First-principles data

When rhombohedral Y$_3$Co$_8$Al (R3m) is calculated with r2SCAN meta-GGA, the net magnetisation per formula unit is 10.62 μB.

When CaCu3Ru4O12 (Im-3) is calculated with LAK (remark: doubtful: the cell isn't fully relaxed), the net magnetisation per formula unit is 8.20 μB.